{"formula": "O₄PbZr", "sg": "P2/c", "xc": "G0W0 from r²SCAN", "one-shot GW band gap [eV]": 3.37}